First-principles data

* rhombohedral Bi2 Pb2 S1 Te4 [#160]: r2SCAN+rVV10 volume of the conventional unit cell (hexagonal axes, Z = 3) 906.1 Å³
* orthorhombic Os1 Ta1 Zr1 [#74]: r²SCAN unit-cell volume 221.0 Å³, number of atoms in the cell 12
* monoclinic ordered Nb2Te2.5S0.5 [#8]: MACE-MPA-0 (machine-learned potential) volume of the unit cell 504.9 Å³, number of atoms in the cell 20, volume per atom 25.25 Å³
* Ca2Rh3P3 [Immm]: r²SCAN cell volume V (Z = 4) 537.6 Å³, volume per atom 16.80 Å³